{"compound": "CdMgSe2", "space_group": "Cm", "method": "MACE-MPA-0 (machine-learned potential)", "unit cell volume [Å³]": 229.9, "number of formula units Z": 2, "volume per atom [Å³]": 28.74}
{"compound": "Au6Sn5", "space_group": "C2/c", "method": "PET-OMat-S (machine-learned potential)", "unit cell volume [Å³]": 1028, "number of formula units Z": 4}
{"compound": "CaZnSnN2", "space_group": "Pbcn", "method": "r2SCAN", "unit cell volume (40 atoms) [Å³]": 586.8, "volume per atom [Å³]": 14.67}
{"compound": "BiInSb2S6", "space_group": "Cm", "method": "HSE06+D3(BJ)", "unit cell volume (Z = 2) [Å³]": 465.2}
{"compound": "BeZnSeTe", "space_group": "Ima2", "method": "r2SCAN", "unit cell volume (Z = 8) [Å³]": 725.1}
{"compound": "TaAu2Ga", "space_group": "Cmmm", "method": "MACE-MPA-0 (machine-learned potential)", "unit cell volume (8 atoms) [Å³]": 137.0}
{"compound": "La2NiSn4", "space_group": "Amm2", "method": "r2SCAN", "unit cell volume (Z = 2) [Å³]": 369.3}
{"compound": "BaMg2PtAg", "space_group": "Fmm2", "method": "r2SCAN", "unit cell volume (Z = 4) [Å³]": 491.2}
{"compound": "PbLaO2Br", "space_group": "I4mm", "method": "PET-OMAD-S (machine-learned potential)", "unit cell volume [Å³]": 212.6, "number of formula units Z": 2}
{"compound": "HfTi3O8", "space_group": "Pm", "method": "r2SCAN", "unit cell volume [Å³]": 209.8, "number of atoms in the cell": 12}
{"compound": "MgCdTe2", "space_group": "R3m", "method": "r²SCAN+rVV10", "unit cell volume (hexagonal axes) [Å³]": 407.8, "number of atoms in the cell": 12}
{"compound": "MnPtBe2", "space_group": "F-43m", "method": "r2SCAN", "unit cell volume [Å³]": 188.2, "number of atoms in the cell": 16}